Calculated properties

formula & theory & remark & result \\
\hline
rhombohedral FeBO3 (0001)/monoclinic VS4 (11-1) & r2SCAN+rVV10 & - & work of separation 0.553 J/m2; shortest interatomic distance across the interface 2.62 Å; interface dipole 1.10 eV \\
cubic TiRu (100)/tetragonal ZrSiO4 (110) & r2SCAN+rVV10 & this method failed a lab check: work of separation & work of separation 2.19 J/m2 \\
orthorhombic W2C (010)/rhombohedral Bi (0001) & r2SCAN+rVV10 & - & work of separation 1.97 J/m2; shortest interatomic distance across the interface 2.53 Å; contact potential across the interface 0.68 eV \\
trigonal PtSe2 (0001)/tetragonal MnPd (110) & r2SCAN+rVV10 & - & work of separation 1.39 J/m2; shortest interatomic distance across the interface 2.47 Å; contact potential across the interface 0.736 eV \\